Calculated properties

BaNiIrCu [R3m] by r²SCAN => ρλ figure of merit along the worst transport axis 125 ×10⁻¹⁶ Ω m²
C₃HfZr₂ [Immm] by r2SCAN, Reuss's bound at 300 K => BR (300 K, r2SCAN) 228.5 GPa
Tl2Mg(SO4)2·6H2O [P21/c] by r²SCAN => me* (DOS) 1.1 mₑ, conduction-band effective DOS at 300 K 2.8e+19 cm⁻³, E_CB2 − E_CB1 0.04 eV, valence-band hole effective mass 6.7 mₑ, m*_DOS,h 7.7 mₑ, hole effective density of states (Nv) at 300 K 5.3e+20 cm⁻³
BeFe₂Ti₃ [P4/mmm] by r²SCAN => volume-normalized absorption cross section of a small nanosphere in water (400–700 nm) 7.7 μm²/μm³, volume-normalized absorption cross section of a small nanosphere in water (700–1350 nm) 2.7 μm²/μm³
orthorhombic vanadium(III) orthophosphate [Cmcm], temperature: 600 K by r2SCAN+U => cubic force at classical thermal amplitudes (% of harmonic) 18, four-phonon scattering as a percentage of all scattering of heat-carrying phonons 7, coherence contribution to lattice thermal conductivity in percent 5
TiAl₃(112) [I4/mmm]/PrHg(110) [Pm3̄m] interface by r2SCAN+rVV10 => W_sep 2.17 J m⁻², minimum interfacial distance 2.78 Å, work function difference (TiAl₃ minus PrHg) 0.84 eV
BiPSc₂ [P6₃/mmc] by r²SCAN (remark: metallic, and in good metals electrons carry most of the heat) => bulk/shear modulus ratio 1.99, vl 4.70 km s⁻¹, transverse elastic wave velocity vt 2.58 km s⁻¹, average speed of sound 2.87 km s⁻¹, θD 303 K, theoretical minimum κL 0.69 W/m-K
zirconium(IV) chloride (ZrCl₄) [I4̄2m], at 4 gigapascals by rVV10 => lowest optical phonon frequency at Γ (imaginary shown as negative) 84.99 1/cm
GaLa₄Mg₃ [R3̄m] by GGA-PBEsol => theoretical band gap Eg 0.0 eV
H₄MnN₂O₄S [Pccn] by r²SCAN => me* (DOS) 10 mₑ, conduction-band effective DOS at 300 K 8e+20 cm⁻³, energy separation to the next conduction band of the same spin 0.00 eV, valence-band hole effective mass 9.3 mₑ, m*_DOS,h 6.0 mₑ, hole effective density of states (Nv) at 300 K 3.7e+20 cm⁻³
Y2Mo3O12 [P-421m] by r²SCAN => hole eff. mass (ab plane) 31 mₑ
BBa₂BrO₃ [P3̄m1], V_B defect by r2SCAN with HSE06 band edges => number of unpaired electrons per defect of charge +2 1, number of unpaired electrons per defect of charge +1 0.00, number of unpaired electrons per defect of charge 0 1, number of unpaired electrons per defect of charge -1 0.00, number of unpaired electrons per defect of charge -2 1, number of unpaired electrons per defect of charge -3 0.00
Cl₆In₂SnTl₂ [C2/m] by r2SCAN+rVV10 shifted to the HSE06 gap => n(589 nm) at 17° from c 2.22, refractive index for 589 nm light polarised at an angle of 31° to the a-axis 2.25, n (E ∥ b, λ = 589 nm) 2.35
Y2Ag3Au2 [Cmmm] by r²SCAN => imaginary part of the interband dielectric function at 3 eV 9.2, imaginary part of the interband dielectric function at 5 eV 6.3
FeGeH₆O₆ [P1] by GGA-PBE (remark: in the model cell's axes, which needn't be the real crystal's) => C11 145 GPa, C12 35.9 GPa, C13 37.9 GPa, C33 153 GPa, C44 37.3 GPa, C66 39.6 GPa
Cs₄H₁₀Mg₃ [Cmce] by r²SCAN => minimum magnesium–hydrogen bond distance d_min 1.89 Å, minimum cesium–hydrogen bond distance d_min 3.02 Å
non-crystalline 53.5Al₂O₃–42.5HfO₂–3.9La₂O₃ (mol%) by r2SCAN+rVV10 (remark: a learned potential made the glass) => minimum thermal conductivity κ_min at 300 K from the Cahill model 1.1 W/m-K, high-temperature k_min from the Cahill model 1.3 W/m-K, longitudinal sound velocity 5.99 km s⁻¹, shear sound velocity 3.15 km s⁻¹
Gd₂In [P6₃/mmc] by r²SCAN => lowest optical phonon frequency at Γ (imaginary shown as negative) -28.62 1/cm
pseudowollastonite (monocalcium silicate) [C2/c] by r²SCAN => square root of the a-axis mean-square displacement of O at 298 K 0.103 Å, rms displacement of O along the b axis at 298 K 0.104 Å, rms displacement of O along c at 298 K 0.096 Å
Ni₁₅Ru₂Y₂ [R3̄m] by r²SCAN => average Bader volume per Y atom 13.9 Å³, average Bader volume per Ni atom 12.1 Å³, average Bader volume per Ru atom 15.0 Å³
PdPt₂Sr [R3̄m] by r²SCAN => avg. Im ε_inter for λ from 800 to 2500 nm 37
NaCl-type mercuric selenide (210) surface, HgSe termination above HgSe by r²SCAN => surface energy σ 0.3 J m⁻²
AlLi₃S₆Y₂ [C2/m] by r²SCAN => effective electron mass at 2° to the a direction 0.35 mₑ, me*[010] 0.37 mₑ, electron effective mass along a direction 2° from the reciprocal axis c* 2.2 mₑ
CeGaI₆In₂ [R3] by r2SCAN+U => hole eff. mass (ab plane) 0.87 mₑ, effective mass of holes in the c direction 3.4 mₑ